{"formula": "ScOs2", "sg": "P63/mmc", "xc": "B3LYP", "spin moment of Os [μB]": 0.24}
{"formula": "KOs2O6", "sg": "Fd-3m", "xc": "RPBE", "spin moment of Os [μB]": 0.00}